Simulation summary

S₃SeSi₄ [P1] | rev-vdW-DF2 (remark: doubtful: the cell may not be fully relaxed) | alloy formation enthalpy from the Cmc21 parent compounds SiSe and SiS 3.601 meV per atom